First-principles data

At the DFT (r2SCAN) level, CaGe(BO$_{3}$)$_{2}$ in R$\bar{3}$ (at 300 K) shows a κ$_{L}$ along a of 15 W/m-K, a κ$_{L}$ along b of 15 W/m-K and a lattice part of the thermal conductivity along c of 8.3 W/m-K.
At the DFT (r2SCAN) level, Sr$_{4}$N$_{2}$F$_{5}$ in Immm shows a N–N nearest-neighbor distance of 1.34 Å, a nearest-neighbour Sr–N distance of 2.40 Å and a nearest-neighbour Sr–F distance of 2.49 Å.
According to r2SCAN+rVV10, uranyl oxide (UO$_{3}$) in Cmcm has a formation enthalpy of -3.14 eV/atom. Experiment gives UO3 (δ, Pm-3m) a formation enthalpy of -290 kcal/mol (298 K, solution calorimetry).
According to r2SCAN+rVV10, CsPuSnTe$_{3}$ in P2$_{1}$/m has a cesium 5p occupation number per atom of 6.0, a VBM-referenced center of mass of the occupied Cs 5p partial DOS of -8.99 eV, a plutonium 6d occupation number per atom of 2.1, a plutonium 5f occupation number per atom of 5.3, a VBM-referenced center of mass of the occupied Pu 5f partial DOS of -0.78 eV and a tin 5s occupation number per atom of 1.7.
According to DFT (r2SCAN), Ca$_{4}$Cu$_{3}$Ga in Pmc2$_{1}$ has a bulk elastic modulus of 39 GPa.
According to HSE06+D3, iodine trichloride (ICl$_{3}$) in P$\bar{1}$ (at 0.5 GPa) has a theoretical band gap of 2.82 eV.
According to r2SCAN+rVV10, Ra$_{5}$Sb$_{4}$Te$_{3}$ in P$\bar{3}$m1 has a γ (most stable face and termination) of 0.43 J/m².
At the DFT (PBEsol) level, Ba$_{2}$LiAuAs$_{2}$ in P$\bar{6}$m2 (+1% biaxial strain in the (10-10) plane) shows an electronic DOS in a window of about ±0.2 eV centered on the Fermi energy of 0.024 states/eV per atom, an E(ε) − E(0) of 1.530 meV per atom and an average in-plane stress (tensile positive) of 0.922 GPa.